When CaAu10Ga2 [Fmmm, no. 69] is calculated with r2SCAN, the mean interband ε2 from 800 to 2500 nm is 56.
When HfZr2Ru5Si2 [P4/mbm, no. 127] is calculated with r2SCAN, the absorption of a small sphere in water (400 to 700 nm) is 8.8 μm²/μm³ and the absorption of a small sphere in water (700 to 1350 nm) is 2.2 μm²/μm³.
When COSe [R3m] (+3% biaxial strain in the (10-10) plane) is calculated with HSE06+D3, the mean electron mass is 1.44 electron masses.
When In2O3-Ga2O3-SnO2 glass (molar ratio 47.9:20.2:31.9) is calculated with r2SCAN+rVV10 (remark: a learned potential made the glass; this method failed its lab check; its conductivities tend to be low), the Allen-Feldman thermal conductivity at 300 K is 0.809 W/(m K) and the thermal diffusivity at 300 K is 0.322 mm²/s.
When CsK4GaO4 [Pbca] is calculated with r2SCAN shifted to the HSE06 gap, the onset of direct absorption at 1 per μm is 4.02 eV, the calculated onset above band gap is 0.15 eV, the onset of direct absorption at 10 per μm is 4.68 eV, the direct absorption at 589 nm is 0.00 per μm and the efficiency of an ideal solar cell 0.5 μm thick by direct absorption is 0.0 %.
We ran r2SCAN+rVV10 with HSE06 band edges on an oxygen dopant on an arsenic site in wurtzite InAs [P6_3mc, no. 186] and found that its transition level above valence band (+1/0) is 0.46 eV and its transition level below conduction band (+1/0) is 0.00 eV.
We ran r2SCAN on Y2Hf4Al3C3 [C2/c, no. 15] and found that its nearest neighbours (Hf–C) is 2.24 Å, its nearest neighbours (Y–C) is 2.53 Å and its nearest neighbours (Al–Al) is 2.90 Å.
We ran LDA on GaAlSe2 [P-6m2] (remark: without LO-TO splitting) and found that its top optical phonon is 457 cm⁻¹.
We ran SevenNet-0 (machine-learned potential) on ScCd2BiO6 [R3, no. 146] and found that its bulk modulus is 132 GPa.
When free holes in BaSrTi2O6 [P4/mmm, no. 123] is calculated with r2SCAN+SOC, the highest power factor over relaxation time (300 K) is 33 ×10¹⁰ W/(m K² s), the highest power factor over relaxation time (600 K) is 66 ×10¹⁰ W/(m K² s) and the highest power factor over relaxation time (900 K) is 89 ×10¹⁰ W/(m K² s).
We ran r2SCAN+rVV10 on Ba3Sn2Sb4 [C2/c, no. 15] and found that its energy of formation is -0.86 eV per atom.
When Zr6NiGa2 [P-62m, no. 189] is calculated with r2SCAN, the site moments (Ni) is 0.03 μB.